With r²SCAN+rVV10 shifted to the HSE06 gap, we obtain for Rb2S (Pnma) an E_onset (direct absorption, α = 1/μm) of 3.35 eV, a calculated onset energy in excess of the band gap Eg of 0.23 eV, an E_onset (direct absorption, α = 10/μm) of 4.23 eV, a direct-transition absorption coefficient α(589 nm) of 0.00 per μm and a theoretical maximum power conversion efficiency of a 0.5 μm thick solar cell from direct absorption of 2.0 %.

Calculations on NaRhF4 (P21/c) with r²SCAN shifted to the HSE06 gap yield an E_onset (direct absorption, α = 1/μm) of 3.19 eV, a calculated onset energy in excess of the band gap Eg of 0.02 eV, an E_onset (direct absorption, α = 10/μm) of 3.62 eV, a direct-transition absorption coefficient α(589 nm) of 0.00 per μm and a theoretical maximum power conversion efficiency of a 0.5 μm thick solar cell from direct absorption of 2.8 %.

With r²SCAN+U+rVV10 shifted to the HSE06 gap, we obtain for K2CoCl4 (P2_1/m) an E_onset (direct absorption, α = 1/μm) of 4.75 eV, a calculated onset energy in excess of the band gap Eg of 0.04 eV, an E_onset (direct absorption, α = 10/μm) of 4.87 eV, a direct-transition absorption coefficient α(589 nm) of 0.00 per μm and a theoretical maximum power conversion efficiency of a 0.5 μm thick solar cell from direct absorption of 0.0 %.

With r²SCAN shifted to the HSE06 gap, we obtain for Ca2CmSbO6 (Pc) an E_onset (direct absorption, α = 1/μm) of 5.72 eV, a calculated onset energy in excess of the band gap Eg of 0.60 eV, an E_onset (direct absorption, α = 10/μm) of 6.25 eV, a direct-transition absorption coefficient α(589 nm) of 0.00 per μm and a theoretical maximum power conversion efficiency of a 0.5 μm thick solar cell from direct absorption of 0.0 %.

Calculations on alpha-BiB3O6 (C2) with r²SCAN shifted to the HSE06 gap+SOC yield an E_onset (direct absorption, α = 1/μm) of 5.15 eV, a calculated onset energy in excess of the band gap Eg of 0.28 eV, an E_onset (direct absorption, α = 10/μm) of 5.27 eV, a direct-transition absorption coefficient α(589 nm) of 0.00 per μm and a theoretical maximum power conversion efficiency of a 0.5 μm thick solar cell from direct absorption of 0.0 %.

Calculations on Tl2ErF5 (Immm) with r²SCAN shifted to the HSE06 gap (remark: 4f levels left out) yield an E_onset (direct absorption, α = 1/μm) of 5.30 eV, a calculated onset energy in excess of the band gap Eg of 0.42 eV, an E_onset (direct absorption, α = 10/μm) of 5.55 eV, a direct-transition absorption coefficient α(589 nm) of 0.00 per μm and a theoretical maximum power conversion efficiency of a 0.5 μm thick solar cell from direct absorption of 0.0 %.

With r²SCAN+rVV10 shifted to the HSE06 gap, we obtain for K3WO(SH)S3 (Pmn21) an E_onset (direct absorption, α = 1/μm) of 3.44 eV, a calculated onset energy in excess of the band gap Eg of 0.16 eV, an E_onset (direct absorption, α = 10/μm) of 3.65 eV, a direct-transition absorption coefficient α(589 nm) of 0.00 per μm and a theoretical maximum power conversion efficiency of a 0.5 μm thick solar cell from direct absorption of 1.7 %.

With r²SCAN shifted to the HSE06 gap, we obtain for HfO2 (Pbca) an E_onset (direct absorption, α = 1/μm) of 5.74 eV, a calculated onset energy in excess of the band gap Eg of 0.08 eV, an E_onset (direct absorption, α = 10/μm) of 6.55 eV, a direct-transition absorption coefficient α(589 nm) of 0.00 per μm and a theoretical maximum power conversion efficiency of a 0.5 μm thick solar cell from direct absorption of 0.0 %.

Calculations on C10H13ClN2O3S (P2_1) with r²SCAN+rVV10 shifted to the HSE06 gap yield an E_onset (direct absorption, α = 1/μm) of 4.94 eV, a calculated onset energy in excess of the band gap Eg of 0.17 eV, an E_onset (direct absorption, α = 10/μm) of 4.98 eV, a direct-transition absorption coefficient α(589 nm) of 0.00 per μm and a theoretical maximum power conversion efficiency of a 0.5 μm thick solar cell from direct absorption of 0.0 %.

Calculations on BaCaTiF7 (P2_1/c) with r²SCAN+U shifted to the HSE06 gap yield an E_onset (direct absorption, α = 1/μm) of 7.32 eV, a calculated onset energy in excess of the band gap Eg of 3.87 eV, an E_onset (direct absorption, α = 10/μm) of 8.41 eV, a direct-transition absorption coefficient α(589 nm) of 0.00 per μm and a theoretical maximum power conversion efficiency of a 0.5 μm thick solar cell from direct absorption of 0.1 %.

With r²SCAN+rVV10 shifted to the HSE06 gap, we obtain for C22H17N (C2) an E_onset (direct absorption, α = 1/μm) of 3.61 eV, a calculated onset energy in excess of the band gap Eg of 0.02 eV, an E_onset (direct absorption, α = 10/μm) of 3.62 eV, a direct-transition absorption coefficient α(589 nm) of 0.00 per μm and a theoretical maximum power conversion efficiency of a 0.5 μm thick solar cell from direct absorption of 0.8 %.

Calculations on (SF3)(BF4) (Pnma) with r²SCAN+rVV10 shifted to the HSE06 gap yield an E_onset (direct absorption, α = 1/μm) of 7.60 eV, a calculated onset energy in excess of the band gap Eg of 0.02 eV, an E_onset (direct absorption, α = 10/μm) of 7.64 eV, a direct-transition absorption coefficient α(589 nm) of 0.00 per μm and a theoretical maximum power conversion efficiency of a 0.5 μm thick solar cell from direct absorption of 0.0 %.

Calculations on Ni(NO3)2 (R-3) with r²SCAN+U shifted to the HSE06 gap yield an E_onset (direct absorption, α = 1/μm) of 5.27 eV, a calculated onset energy in excess of the band gap Eg of 0.34 eV, an E_onset (direct absorption, α = 10/μm) of 5.75 eV, a direct-transition absorption coefficient α(589 nm) of 0.00 per μm and a theoretical maximum power conversion efficiency of a 0.5 μm thick solar cell from direct absorption of 0.0 %.

With r²SCAN+rVV10 shifted to the HSE06 gap, we obtain for RbBaTaS4 (Pnma) an E_onset (direct absorption, α = 1/μm) of 3.42 eV, a calculated onset energy in excess of the band gap Eg of 0.04 eV, an E_onset (direct absorption, α = 10/μm) of 3.73 eV, a direct-transition absorption coefficient α(589 nm) of 0.00 per μm and a theoretical maximum power conversion efficiency of a 0.5 μm thick solar cell from direct absorption of 1.6 %.

Calculations on Fr2GaCl5 (I4mm) with r²SCAN+rVV10 shifted to the HSE06 gap yield an E_onset (direct absorption, α = 1/μm) of 5.28 eV, a calculated onset energy in excess of the band gap Eg of 0.38 eV, an E_onset (direct absorption, α = 10/μm) of 5.94 eV, a direct-transition absorption coefficient α(589 nm) of 0.00 per μm and a theoretical maximum power conversion efficiency of a 0.5 μm thick solar cell from direct absorption of 0.0 %.

With r²SCAN shifted to the HSE06 gap, we obtain for CaSc2HfO6 (R3) an E_onset (direct absorption, α = 1/μm) of 6.41 eV, a calculated onset energy in excess of the band gap Eg of 0.07 eV, an E_onset (direct absorption, α = 10/μm) of 6.49 eV, a direct-transition absorption coefficient α(589 nm) of 0.00 per μm and a theoretical maximum power conversion efficiency of a 0.5 μm thick solar cell from direct absorption of 0.0 %.